Simulation summary

Q: What does r2SCAN give for Zr2W3Re intermetallic (P63/mmc, #194)?
A: The D_calc is 13.96 g/cc, the energy relative to the most stable decomposition products is 22 meV per atom, the energy of cohesion is 7.35 eV atom⁻¹ and the DOS(EF) is 0.53 per eV per atom.

Task: estimate the r2SCAN result for Mo2Rh6Pt (C2/m).
Answer: imaginary dielectric function ε2 (interband only) at 3 eV 26 and imaginary dielectric function ε2 (interband only) at 5 eV 5.7

Task: estimate the r2SCAN+rVV10 shifted to the HSE06 gap result for C7H7FN2S (P21/c, #14).
Answer: 589 nm refractive index along an indicatrix axis inclined at 40° to a 1.62, n(589 nm) at 45° from c 1.90 and refractive index along the b axis at 589 nm 2.07

Task: estimate the HSE06 result for titanium nitride (Ti4N5) (C2/m, #12) (in the Zr4N5 lattice).
Answer: density of states within about 0.2 eV of the Fermi energy 0.215 states/eV per atom

Task: estimate the r2SCAN+U and HSE06 result for yttrium bismuth iron oxide (YBiFe2O6) (R3, #146).
Answer: strongest infrared line wavenumber 275 1/cm, intensity of the strongest IR band 3677 km/mol, IR intensity summed over all modes 11288 km/mol and highest polar LO phonon frequency 664 1/cm

Q: What does r2SCAN+rVV10 give for 2H-tin disulfide (P-3m1, #164)?
A: The phonon contribution to the Helmholtz free energy (T = 50 K) is 39 meV per atom, the phonon contribution to the Helmholtz free energy (T = 100 K) is 36 meV per atom, the phonon contribution to the Helmholtz free energy (T = 200 K) is 21 meV per atom, the phonon contribution to the Helmholtz free energy (T = 298 K) is -5 meV per atom, the phonon contribution to the Helmholtz free energy (T = 600 K) is -124 meV per atom and the phonon contribution to the Helmholtz free energy (T = 1000 K) is -341 meV per atom.

Task: estimate the LDA result for Mg5In intermetallic (P-62m, #189).
Answer: E_form -0.1 eV atom⁻¹

Task: estimate the mBEEF result for manganese platinum oxide (MnPt3O6) (Cmmm, #65) (remark: not the ground state).
Answer: magnetic moment 0.5 μ_B/atom

Task: estimate the GAM result for the (0001) facet of lanthanum palladium boride (La2Pd6B) (P-3m1, #164) (10.6 Å thick layer).
Answer: work function 3.5 eV

Task: estimate the r2SCAN+rVV10 result for CsMgPO4·6H2O (P63mc, #186).
Answer: ab-plane hole mass 11 m_0 and hole effective mass along c 7.5 m_0

Task: estimate the HSE06+D3 result for beryllium polonide (BePo) (F-43m, #216).
Answer: calculated direct band gap 2.87 eV, calculated band gap including spin-orbit coupling 1.22 eV and D_calc 7.67 g/cc
As measured, BePo (F-43m) has a density of 7.3 g/cm³ (sphalerite).

Q: What does r2SCAN give for Li2ZrSe3 (C2/m)?
A: The C46 is -1.1 GPa.

Task: estimate the r2SCAN+rVV10 with HSE06 band edges result for zinc oxide (10-10) [P63mc] with a magnesium germanium arsenide (100) [I-42d] overlayer.
Answer: valence band offset Ev(MgGeAs2) − Ev(ZnO) 2.45 eV and conduction band offset Ec(MgGeAs2) − Ec(ZnO) 1.44 eV

Q: What does r2SCAN give for manganese rhodium sulfide (MnRhS4) (P21/c, #14)?
A: The C44 is 101 GPa, the C55 is 104 GPa, the C66 is 104 GPa, the C15 is -2.8 GPa, the C25 is -2.8 GPa and the C35 is 10.5 GPa.

Task: estimate the MACE-MPA-0 (machine-learned potential) result for barium uranium cobalt oxide (Ba2UCoO6) (Fm-3m, #225).
Answer: bulk modulus B 98 GPa

Task: estimate the PBEsol result for Mn2Co5Pt (P4mm) (+1% biaxial strain in the (110) plane).
Answer: a 2.730 Å, lattice constant c 12.63 Å, D_calc 10.58 g/cc, ⟨dNN⟩ 2.438 Å, minimum first-shell coordination distance d_min of Mn 2.423 Å and longest Mn bond length in the first coordination shell 3.032 Å

Q: What does r2SCAN give for erbium aluminum borate (ErAl3(BO3)4) (R32, #155)?
A: The Fröhlich coupling constant α for electrons is 5.57 and the mean energy of the longitudinal polar phonons is 70 meV.

Q: What does MS1 give for Hf2SnS2Se4 (P3m1)?
A: The hole eff. mass (directional harmonic avg.) is 0.286 m_0.

Q: What does r2SCAN with HSE06 band edges give for Cu on Be's site in Cu2BeSiSe4 (I-42m) (in the growth that favours it most)?
A: The energy of defect formation with the Fermi level at the gap centre is -0.48 eV.

Q: What does r2SCAN+rVV10 give for rhenium indium hydride (ReIn2H5) (I4mm, #107)?
A: The hydrogen 1s occupation number per atom is 1.0 and the mean energy of the filled hydrogen 1s states measured from the valence band edge is -4.22 eV.

Q: What does HSE06 + SOC give for n-type carriers in cesium dichloroiodide (CsICl2) (R-3m, #166)?
A: The largest ratio of power factor to scattering time at 300 K is 28 ×10¹⁰ W/(m K² s), the largest ratio of power factor to scattering time at 600 K is 51 ×10¹⁰ W/(m K² s) and the largest ratio of power factor to scattering time at 900 K is 52 ×10¹⁰ W/(m K² s).

Q: What does r2SCAN+U give for nickel neptunium oxide (NiNp3O10) (P-1, #2)?
A: The oxygen 2p occupation number per atom is 4.5 and the mean energy of the filled oxygen 2p states measured from the valence band edge is -2.74 eV.

Task: estimate the HSE06 result for C10H5Cl2NO2 (P-1, #2).
Answer: calculated electronic band gap 3.7 eV

Task: estimate the r2SCAN result for the complex formed by As on a lattice site and Ga on a lattice site in diamond cubic silicon (Fd-3m, #227).
Answer: minimum energy found with respect to the nearest pair for charge 0 and defect–defect distance 3.85 Å 0.39 eV, minimum energy found with respect to the nearest pair for charge 0 and defect–defect distance 4.52 Å 0.45 eV and minimum energy found with respect to the nearest pair for charge 0 and defect–defect distance 5.45 Å 0.48 eV

Task: estimate the HSE06 result for Zr3GeO8 (I-42m).
Answer: calculated electronic band gap 5.7 eV

Task: estimate the r2SCAN result for LaY4Al5 intermetallic (P4/mmm, #123).
Answer: real part of the dielectric constant at a wavelength of 633 nm -3.6 and imaginary part of the dielectric function at 633 nm 32

Task: estimate the r2SCAN+rVV10 result for BaCu2O2(100) [I41/amd] covered by Ti2AlN(0001) [P63/mmc] (remark: this method failed a lab check: work of separation).
Answer: interface separation energy 3.01 J/m²

Task: estimate the r2SCAN+U result for CoCu2Mn3O24P6 (P1, #1).
Answer: hull distance 55 meV per atom and D_calc 3.65 g/cc

Q: What does r2SCAN give for magnesium gallium oxide (MgGa2O2) (I41/amd, #141)?
A: The D_calc is 4.61 g/cc, the energy relative to the most stable decomposition products is 356 meV per atom, the energy of cohesion is 4.17 eV atom⁻¹ and the DOS(EF) is 0.18 per eV per atom.

Task: estimate the PBEsol result for Al5As3P2 (R3m, #160).
Answer: lowest optical-branch frequency at the BZ center (negative for an imaginary mode) 53.39 1/cm

Task: estimate the r2SCAN result for Zn2InAl2 (I4/mmm).
Answer: ⟨V_Bader⟩(Zn) 20.4 Å^3, ⟨V_Bader⟩(In) 22.8 Å^3 and ⟨V_Bader⟩(Al) 13.9 Å^3

Task: estimate the r2SCAN result for Sn7C (Pmm2).
Answer: a 4.343 Å, lattice parameter b 8.801 Å, lattice constant c 6.194 Å, D_calc 5.912 g/cc, ⟨dNN⟩ 2.530 Å and minimum first-shell coordination distance d_min of C 2.232 Å